crystal; space group; functional; remark; result
CrNi2S4; P-1; GGA-PBEsol; not the ground state; cell volume V (7 atoms) 99.54 Å³
LaYScAlO6; I-4; GGA-PBEsol; -; volume of the conventional unit cell (20 atoms) 229.1 Å³
TiW2Nb3C3; R3; r²SCAN; -; "unit cell volume (hexagonal axes) 358.5 Å³; number of formula units Z 3"
NaCl-type RbH; -; rSCAN; -; "unit cell volume (8 atoms) 213.8 Å³; volume per atom 26.73 Å³"
Hf8Co3Pd; C222; r²SCAN; -; "cell volume V 442.6 Å³; number of formula units Z 2"
CsGa2PaBr8; P-1; r²SCAN+rVV10; -; volume of the conventional unit cell (Z = 1) 426.6 Å³
BaAu2In; R-3m; GGA-PBEsol; -; "cell volume V (hexagonal axes) 321.3 Å³; number of atoms in the cell 12"
Ta3RhC2; P63/mmc; r²SCAN; -; unit cell volume (Z = 2) 155.8 Å³
Sr3Pd4Si4; Immm; r²SCAN; -; "unit cell volume 460.9 Å³; number of atoms in the cell 22"
Tl6TaNbSe8; P-43m; GGA-PBE; -; "conventional cell volume 522.5 Å³; number of formula units Z 1; volume per atom 32.65 Å³"
Ca2MgHgAs4; I-4m2; MACE-MPA-0 (machine-learned potential); -; "cell volume 367.6 Å³; number of formula units Z 2"
CrPSe3; Pnma; r²SCAN+rVV10; -; unit cell volume (Z = 4) 447.0 Å³
Cr3Rh13; Amm2; PET-OMat-S (machine-learned potential); -; "volume of the conventional unit cell (32 atoms) 439.5 Å³; volume per atom 13.74 Å³"
CeGdNiCu; Amm2; r²SCAN; -; cell volume (8 atoms) 172.2 Å³
CaAg2SiSe2S2; C2; LDA; -; "volume of the unit cell 339.3 Å³; number of formula units Z 2"
YCo3B2; P6/mmm; BEEF-vdW; -; unit cell volume (6 atoms) 65.94 Å³
AgIn2AsS2; I-4m2; HSE06; -; "unit cell volume (Z = 2) 312.6 Å³; volume per atom 26.05 Å³"
Y2Sn3; Cmcm; r²SCAN+SOC; -; "cell volume V 566.9 Å³; number of formula units Z 4"
HgScAu2Si2; Amm2; HSE06; -; unit cell volume (12 atoms) 220.1 Å³
CuIn4; Ccce; GGA-PBE; -; "unit cell volume 484.2 Å³; number of atoms in the cell 20; volume per atom 24.21 Å³"
Y2RuSi; P4/mmm; LDA; -; "unit-cell volume 77.49 Å³; number of atoms in the cell 4"
TiTaMoAl9; Fmm2; revTPSS; -; "unit cell volume 733.1 Å³; number of atoms in the cell 48"
Ga2SbAs; P-4m2; PET-MAD-S 1.6 (machine-learned potential); -; "conventional cell volume 309.2 Å³; number of formula units Z 3"
TlPbI2Cl; Cmcm; r²SCAN+rVV10; -; "volume of the conventional unit cell 740.4 Å³; number of atoms in the cell 20"
Y2PtSe4; Pbam; r²SCAN+rVV10; -; "unit-cell volume 329.3 Å³; number of formula units Z 2"
Zn4Si; I4/m; HISS; -; "unit cell volume 149.7 Å³; number of atoms in the cell 10"
ZrCoPtAl; F-43m; BLYP; -; "unit cell volume 262.9 Å³; number of formula units Z 4; volume per atom 16.43 Å³"
ZrSe2; P-3m1; LDA; -; cell volume (Z = 1) 69.82 Å³
CuSi5(P2O7)6; P-1; r²SCAN; -; "unit cell volume 690.6 Å³; number of formula units Z 1"
CsPb4LaF12; Cmmm; r²SCAN; -; "conventional cell volume 652.7 Å³; number of atoms in the cell 36; volume per atom 18.13 Å³"
wurtzite SiGe; -; PET-OMAD-S (machine-learned potential); -; "cell volume V 84.77 Å³; number of formula units Z 2"
C20H20N4; P-1; r²SCAN+rVV10; -; "cell volume V 396.0 Å³; number of atoms in the cell 44"